Calculated properties

r²SCAN gives Sc2Zr (Cmcm, orthorhombic) a plasma frequency of 2.83 eV, a root-mean-square Fermi velocity of 2.47 ×10⁵ m/s, a λ × ρ0 of 16.2 ×10⁻¹⁶ Ω m², a lowest plasma frequency ωp of 2.09 eV, a plasma frequency along the direction where it is highest of 3.58 eV and a best-axis ρλ of 10.2 ×10⁻¹⁶ Ω m².